At the r2SCAN level, NaAlO2 [Cm] shows an EST(h⁺) of 1.09 eV and a hole polaron level above the VBM of 2.34 eV.
According to r²SCAN+rVV10 with HSE06 band edges, a film of cubic NaI(100) on tetragonal SnF4(001) has a VBM of the film relative to the substrate of 5.42 eV and a CBM of the film relative to the substrate of 4.35 eV.
According to r2SCAN, Sc2Co2Sn2C (scandium cobalt tin carbide) [C2/m] has an electronic density of states N(EF) with SO coupling of 0.62 per eV per atom.
According to r2SCAN, intermetallic Mg3Pt12In [P4/mmm] has an imaginary part of the interband dielectric function at 3 eV of 12 and an imaginary part of the interband dielectric function at 5 eV of 5.9.
At the HSE06 level, Rb6CaI8 (rubidium calcium iodide) [R-3] shows a computed VBM–CBM gap of 4.7 eV.
According to r2SCAN, Mg3InN (magnesium indium nitride) [Pm-3m] has an intraband plasma frequency of 5.03 eV, an rms band velocity at the Fermi level of 7.91 ×10⁵ m/s and a ρ0λ product of 15.9 ×10⁻¹⁶ Ω m².
At the r2SCAN level, B6 F2 O11 Sr3 [P21] shows a 2p orbital population per B atom (occupied states) of 1.1, a centre of gravity of the occupied B 2p states with respect to the top of the valence band of -5.50 eV, a 2p orbital population per O atom (occupied states) of 5.0, a centre of gravity of the occupied O 2p states with respect to the top of the valence band of -3.17 eV, a 2p orbital population per F atom (occupied states) of 5.8 and a centre of gravity of the occupied F 2p states with respect to the top of the valence band of -2.34 eV.
At the PBEsol level, KLi2PS4 [I-42m] shows a CBM effective mass of 0.58 mₑ.